Computed values

formula & symmetry & case & method & result \\
\hline
copper scandium selenide CuScSe$_{2}$ & R3m & - & HSE06 hybrid DFT & lattice contribution to the thermal conductivity at 300 K, maximum over all directions (Boltzmann transport, HSE06) 2.65 W m⁻¹ K⁻¹ \\
Ge1 S2 Se2 Sr2 & Ama2 & at 600 K & r2SCAN+rVV10 & a-axis lattice thermal conductivity of a single 100 nm grain 0.56 W m⁻¹ K⁻¹; intragrain lattice thermal conductivity along b for a grain size of 100 nm 0.53 W m⁻¹ K⁻¹; intragranular κ$_{lat}$ along the c axis (grain size 100 nm) 0.58 W m⁻¹ K⁻¹ \\